Within r2SCAN, Rh6Ti2B (#225) is found to have a vibrational entropy (50 K) of 15.3 J/(mol K), a vibrational entropy (100 K) of 72.0 J/(mol K), a vibrational entropy (200 K) of 178.2 J/(mol K), a vibrational entropy (298 K) of 253.8 J/(mol K), a vibrational entropy (600 K) of 400.5 J/(mol K) and a vibrational entropy (1000 K) of 512.1 J/(mol K). Within r2SCAN, SrCaO2 (R-3m) is found to have a vibrational entropy (50 K) of 4.4 J/(mol K), a vibrational entropy (100 K) of 21.6 J/(mol K), a vibrational entropy (200 K) of 62.4 J/(mol K), a vibrational entropy (298 K) of 94.8 J/(mol K), a vibrational entropy (600 K) of 159.6 J/(mol K) and a vibrational entropy (1000 K) of 209.6 J/(mol K). SnPdS (#29) was studied in r2SCAN, where its vibrational entropy (50 K) equals 8.4 J/(mol K), its vibrational entropy (100 K) equals 30.0 J/(mol K), its vibrational entropy (200 K) equals 68.1 J/(mol K), its vibrational entropy (298 K) equals 94.8 J/(mol K), its vibrational entropy (600 K) equals 144.9 J/(mol K) and its vibrational entropy (1000 K) equals 182.7 J/(mol K). Within r2SCAN, CuGdO2 (#166) is found to have a vibrational entropy (50 K) of 12.8 J/(mol K), a vibrational entropy (100 K) of 36.0 J/(mol K), a vibrational entropy (200 K) of 75.6 J/(mol K), a vibrational entropy (298 K) of 106.4 J/(mol K), a vibrational entropy (600 K) of 168.8 J/(mol K) and a vibrational entropy (1000 K) of 218.0 J/(mol K). IrRuInBa3O9 (#186) was studied in r2SCAN, where its vibrational entropy (50 K) equals 36 J/(mol K), its vibrational entropy (100 K) equals 120 J/(mol K), its vibrational entropy (200 K) equals 268 J/(mol K), its vibrational entropy (298 K) equals 384 J/(mol K), its vibrational entropy (600 K) equals 618 J/(mol K) and its vibrational entropy (1000 K) equals 802 J/(mol K). Within r2SCAN+U+rVV10, Tl2MnF5·H2O (Cmcm) is found to have a vibrational entropy (50 K) of 57 J/(mol K), a vibrational entropy (100 K) of 128 J/(mol K), a vibrational entropy (200 K) of 238 J/(mol K), a vibrational entropy (298 K) of 317 J/(mol K), a vibrational entropy (600 K) of 476 J/(mol K) and a vibrational entropy (1000 K) of 603 J/(mol K). CuMgZn2Se4 (I-42m) was studied in r2SCAN, where its vibrational entropy (50 K) equals 40.0 J/(mol K), its vibrational entropy (100 K) equals 108.8 J/(mol K), its vibrational entropy (200 K) equals 217.6 J/(mol K), its vibrational entropy (298 K) equals 291.2 J/(mol K), its vibrational entropy (600 K) equals 426.4 J/(mol K) and its vibrational entropy (1000 K) equals 527.2 J/(mol K). Within r2SCAN+U+rVV10, Al2TiBr8 (C2/c) is found to have a vibrational entropy (50 K) of 92 J/(mol K), a vibrational entropy (100 K) of 202 J/(mol K), a vibrational entropy (200 K) of 352 J/(mol K), a vibrational entropy (298 K) of 451 J/(mol K), a vibrational entropy (600 K) of 635 J/(mol K) and a vibrational entropy (1000 K) of 773 J/(mol K). Within r2SCAN, Zr5Sb3S (#193) is found to have a vibrational entropy (50 K) of 31.5 J/(mol K), a vibrational entropy (100 K) of 107.1 J/(mol K), a vibrational entropy (200 K) of 229.5 J/(mol K), a vibrational entropy (298 K) of 311.4 J/(mol K), a vibrational entropy (600 K) of 463.5 J/(mol K) and a vibrational entropy (1000 K) of 577.8 J/(mol K). Within r2SCAN, BaSr5O6 (C2/m) is found to have a vibrational entropy (50 K) of 26 J/(mol K), a vibrational entropy (100 K) of 102 J/(mol K), a vibrational entropy (200 K) of 244 J/(mol K), a vibrational entropy (298 K) of 347 J/(mol K), a vibrational entropy (600 K) of 545 J/(mol K) and a vibrational entropy (1000 K) of 695 J/(mol K). Within r2SCAN, Pd2P2O7 (palladium pyrophosphate) (#15) is found to have a vibrational entropy (50 K) of 14 J/(mol K), a vibrational entropy (100 K) of 50 J/(mol K), a vibrational entropy (200 K) of 122 J/(mol K), a vibrational entropy (298 K) of 186 J/(mol K), a vibrational entropy (600 K) of 332 J/(mol K) and a vibrational entropy (1000 K) of 460 J/(mol K). Within r2SCAN, alunite (KAl3S2O14H6) is found to have a vibrational entropy (50 K) of 13 J/(mol K), a vibrational entropy (100 K) of 60 J/(mol K), a vibrational entropy (200 K) of 187 J/(mol K), a vibrational entropy (298 K) of 312 J/(mol K), a vibrational entropy (600 K) of 619 J/(mol K) and a vibrational entropy (1000 K) of 894 J/(mol K). As measured, KAl3S2O14H6 (R-3m) has a standard entropy of 328 J/(mol K) (alunite, 298 K, synthetic, almost stoichiometric). GaAgGeSe4 (#82) was studied in r2SCAN+rVV10, where its vibrational entropy (50 K) equals 44.1 J/(mol K), its vibrational entropy (100 K) equals 107.8 J/(mol K), its vibrational entropy (200 K) equals 203.7 J/(mol K), its vibrational entropy (298 K) equals 268.1 J/(mol K), its vibrational entropy (600 K) equals 386.4 J/(mol K) and its vibrational entropy (1000 K) equals 474.6 J/(mol K). ZnMgSrF6 (#163) was studied in r2SCAN, where its vibrational entropy (50 K) equals 18.9 J/(mol K), its vibrational entropy (100 K) equals 63.9 J/(mol K), its vibrational entropy (200 K) equals 154.8 J/(mol K), its vibrational entropy (298 K) equals 225.9 J/(mol K), its vibrational entropy (600 K) equals 370.8 J/(mol K) and its vibrational entropy (1000 K) equals 482.4 J/(mol K). Within r2SCAN, BaP4O11 (#14) is found to have a vibrational entropy (50 K) of 43 J/(mol K), a vibrational entropy (100 K) of 104 J/(mol K), a vibrational entropy (200 K) of 211 J/(mol K), a vibrational entropy (298 K) of 301 J/(mol K), a vibrational entropy (600 K) of 507 J/(mol K) and a vibrational entropy (1000 K) of 690 J/(mol K). swedenborgite Be4NaSbO7 was studied in r2SCAN, where its vibrational entropy (50 K) equals 5 J/(mol K), its vibrational entropy (100 K) equals 30 J/(mol K), its vibrational entropy (200 K) equals 94 J/(mol K), its vibrational entropy (298 K) equals 160 J/(mol K), its vibrational entropy (600 K) equals 330 J/(mol K) and its vibrational entropy (1000 K) equals 481 J/(mol K). Within r2SCAN, CsGaTiO4 (Cm) is found to have a vibrational entropy (50 K) of 32.2 J/(mol K), a vibrational entropy (100 K) of 72.8 J/(mol K), a vibrational entropy (200 K) of 138.6 J/(mol K), a vibrational entropy (298 K) of 188.3 J/(mol K), a vibrational entropy (600 K) of 293.3 J/(mol K) and a vibrational entropy (1000 K) of 378.0 J/(mol K). K3Ni2F7 (I4/mmm) was studied in r2SCAN+U, where its vibrational entropy (50 K) equals 22 J/(mol K), its vibrational entropy (100 K) equals 92 J/(mol K), its vibrational entropy (200 K) equals 229 J/(mol K), its vibrational entropy (298 K) equals 330 J/(mol K), its vibrational entropy (600 K) equals 527 J/(mol K) and its vibrational entropy (1000 K) equals 677 J/(mol K). Within r2SCAN, V3Sb2 (#12) is found to have a vibrational entropy (50 K) of 13.0 J/(mol K), a vibrational entropy (100 K) of 48.5 J/(mol K), a vibrational entropy (200 K) of 113.0 J/(mol K), a vibrational entropy (298 K) of 158.0 J/(mol K), a vibrational entropy (600 K) of 242.0 J/(mol K) and a vibrational entropy (1000 K) of 305.5 J/(mol K). ZnCdPt2 (#123) was studied in r2SCAN, where its vibrational entropy (50 K) equals 21.6 J/(mol K), its vibrational entropy (100 K) equals 62.8 J/(mol K), its vibrational entropy (200 K) equals 122.0 J/(mol K), its vibrational entropy (298 K) equals 160.0 J/(mol K), its vibrational entropy (600 K) equals 228.4 J/(mol K) and its vibrational entropy (1000 K) equals 279.2 J/(mol K). SnSbSe3 (#11) was studied in r2SCAN+rVV10, where its vibrational entropy (50 K) equals 38.5 J/(mol K), its vibrational entropy (100 K) equals 97.0 J/(mol K), its vibrational entropy (200 K) equals 174.0 J/(mol K), its vibrational entropy (298 K) equals 222.0 J/(mol K), its vibrational entropy (600 K) equals 308.0 J/(mol K) and its vibrational entropy (1000 K) equals 371.5 J/(mol K). Within r2SCAN, HgCd(SCN)4 (I-4) is found to have a vibrational entropy (50 K) of 80 J/(mol K), a vibrational entropy (100 K) of 174 J/(mol K), a vibrational entropy (200 K) of 312 J/(mol K), a vibrational entropy (298 K) of 412 J/(mol K), a vibrational entropy (600 K) of 610 J/(mol K) and a vibrational entropy (1000 K) of 771 J/(mol K). Within r2SCAN, Cr5CsS8 (#12) is found to have a vibrational entropy (50 K) of 27 J/(mol K), a vibrational entropy (100 K) of 95 J/(mol K), a vibrational entropy (200 K) of 245 J/(mol K), a vibrational entropy (298 K) of 361 J/(mol K), a vibrational entropy (600 K) of 589 J/(mol K) and a vibrational entropy (1000 K) of 764 J/(mol K). Within r2SCAN+U, GaGeMoO6 (#102) is found to have a vibrational entropy (50 K) of 3.6 J/(mol K), a vibrational entropy (100 K) of 23.4 J/(mol K), a vibrational entropy (200 K) of 81.0 J/(mol K), a vibrational entropy (298 K) of 137.7 J/(mol K), a vibrational entropy (600 K) of 267.3 J/(mol K) and a vibrational entropy (1000 K) of 375.3 J/(mol K).